First-principles data

PBE gives AuGaS₂ (#21) a crystallographic density D_x of 6.29 g/cm³, a formation energy with respect to competing phases of 105 meV per atom, an atomization energy per atom of 3.30 eV/atom and a N(E_F) of 0.01 per eV per atom.
r2SCAN+rVV10 gives KGe₅As₅P₂ (#26) a crystallographic density D_x of 3.84 g/cm³ and an atomization energy per atom of 3.50 eV/atom.
r2SCAN predicts that Rb₂NiH₄ (#139) has a crystallographic density D_x of 2.80 g/cm³, a formation energy with respect to competing phases of 4 meV per atom and an atomization energy per atom of 2.45 eV/atom.
r2SCAN gives Rb₂Cu₂ZrS₄ (#12) a crystallographic density D_x of 4.35 g/cm³ and an atomization energy per atom of 4.26 eV/atom.
r2SCAN+U gives K₂Cr₃SbO₈ (#14) a crystallographic density D_x of 4.07 g/cm³ and a formation energy with respect to competing phases of 7 meV per atom.
r2SCAN+rVV10 predicts that SrSb₂O₄ (#5) has a crystallographic density D_x of 5.22 g/cm³, a formation energy with respect to competing phases of 145 meV per atom and an atomization energy per atom of 4.62 eV/atom.
r2SCAN predicts that ordered Cs₀.₅Rb₁.₅O (#115) has a crystallographic density D_x of 4.32 g/cm³, a formation energy with respect to competing phases of 26 meV per atom and an atomization energy per atom of 2.48 eV/atom.
r2SCAN gives PtAu₇In₂ (#38) a crystallographic density D_x of 16.75 g/cm³, a formation energy with respect to competing phases of 40 meV per atom, an atomization energy per atom of 3.59 eV/atom and a N(E_F) of 0.28 per eV per atom.
r2SCAN gives RbCd(NO₂)₃ (#146) a crystallographic density D_x of 3.62 g/cm³, a formation energy with respect to competing phases of 98 meV per atom and an atomization energy per atom of 3.73 eV/atom.
r2SCAN+rVV10 predicts that K₂PdBr₃F (#38) has a crystallographic density D_x of 3.89 g/cm³, a formation energy with respect to competing phases of 14 meV per atom and an atomization energy per atom of 3.24 eV/atom.
r2SCAN+U gives ZnF2 (I-42d) a crystallographic density D_x of 2.44 g/cm³. Experiment gives ZnF2 (tetragonal, P42/mnm) a density of 4.9 g/cm³.
r2SCAN predicts that KMo₂F₇ (#10) has a crystallographic density D_x of 3.48 g/cm³ and an atomization energy per atom of 4.53 eV/atom.
r2SCAN+rVV10 predicts that ThNTe (#129) has a crystallographic density D_x of 8.79 g/cm³, an atomization energy per atom of 6.14 eV/atom and a N(E_F) of 0.151 per eV per atom.
r2SCAN predicts that Tl₂Sr₂O₃ (#199) has a crystallographic density D_x of 8.07 g/cm³, a formation energy with respect to competing phases of 128 meV per atom and an atomization energy per atom of 4.21 eV/atom.
r2SCAN+rVV10 gives Ta2NbPb (P4/nmm) a crystallographic density D_x of 13.25 g/cm³, an atomization energy per atom of 6.53 eV/atom and a N(E_F) of 0.90 per eV per atom.
r2SCAN predicts that CaZnAsH (#129) has a crystallographic density D_x of 4.47 g/cm³, a formation energy with respect to competing phases of 65 meV per atom and an atomization energy per atom of 2.94 eV/atom.
r2SCAN+rVV10 gives La₂CdTe₄ (#227) a crystallographic density D_x of 5.48 g/cm³, a formation energy with respect to competing phases of 113 meV per atom and an atomization energy per atom of 4.21 eV/atom.
PBE predicts that Ni2In-type MnCoSi (P63/mmc) has a crystallographic density D_x of 6.89 g/cm³, a formation energy with respect to competing phases of 48 meV per atom, an atomization energy per atom of 4.89 eV/atom and a N(E_F) of 0.68 per eV per atom.
r2SCAN predicts that NiCoO(PO₄) (#15) has a crystallographic density D_x of 4.69 g/cm³ and an atomization energy per atom of 5.12 eV/atom.
PBEsol gives La₂BiSb (#123) a crystallographic density D_x of 7.355 g/cm³, an average distance from each atom to its closest neighbor of 3.251 Å, an average distance from Sb to its 6 nearest neighbors of 3.251 Å and an average distance from Bi to its 6 nearest neighbors of 3.251 Å.
r2SCAN+rVV10 gives Cd₂ZnTe₃ (#5) a crystallographic density D_x of 5.77 g/cm³, a formation energy with respect to competing phases of 6 meV per atom and an atomization energy per atom of 2.49 eV/atom.
r2SCAN+rVV10 gives Rb₂Te₃ (#62) a crystallographic density D_x of 4.60 g/cm³, a formation energy with respect to competing phases of -22 meV per atom and an atomization energy per atom of 2.71 eV/atom.
r2SCAN+U gives HgBe₃CrCl₈ (#5) a crystallographic density D_x of 3.07 g/cm³ and a formation energy with respect to competing phases of 56 meV per atom.
PBE gives Ac₂Ir₅B₄ (#69) a crystallographic density D_x of 14.51 g/cm³, a formation energy with respect to competing phases of -16 meV per atom, an atomization energy per atom of 6.91 eV/atom and a N(E_F) of 0.24 per eV per atom.